At the DFT-r2SCAN level, a (10-1) slab of TiNb<sub>2</sub>C<sub>2</sub> (C2/c) shows a meta-GGA (r2SCAN) adsorption energy for *O of -3.174 eV.